Formula & Space group & Method & Result \\
\hline
tetragonal Sr4ScIn5 & #123 & DFT (r2SCAN) & unit cell volume 307.9 Å³; number of formula units Z 1 \\
monoclinic Rb2GdLuO4 & #10 & r2SCAN+rVV10 & unit cell volume (8 atoms) 133.8 Å³ \\
cubic Cs2TlRhCl6 & #225 & DFT (r2SCAN) & conventional cell volume (Z = 4) 1215 Å³; volume per atom 30.36 Å³ \\
cubic Mg2Cd & #225 & DFT-PBEsol & conventional cell volume 296.3 Å³; number of atoms in the cell 12 \\
tetragonal Ti2Fe3Al & #123 & DFT (r2SCAN) & cell volume V 73.67 Å³; number of atoms in the cell 6 \\
monoclinic ZrTi4N & #15 & DFT (r2SCAN) & cell volume V 383.8 Å³; number of atoms in the cell 24 \\
orthorhombic ZrTi2Nb6 & #69 & DFT (r2SCAN) & cell volume V (Z = 4) 661.1 Å³ \\
monoclinic WMoSe4 & #6 & SevenNet-0+D3(BJ) (machine-learned potential) & unit cell volume (24 atoms) 481.9 Å³; volume per atom 20.08 Å³ \\
Os4Ni5 & I4/mmm & r2SCAN+rVV10 & conventional cell volume (18 atoms) 217.2 Å³ \\
orthorhombic Lu4In2Se7 & #65 & r2SCAN+rVV10 & conventional cell volume 724.9 Å³; number of formula units Z 2; volume per atom 27.88 Å³ \\
monoclinic In2Mg & #12 & PET-MAD-S 1.6 (machine-learned potential) & unit cell volume 282.6 Å³; number of formula units Z 4 \\
monoclinic Sn2NbTe6 & #10 & r2SCAN+rVV10 & cell volume V 568.8 Å³; number of atoms in the cell 18; volume per atom 31.60 Å³ \\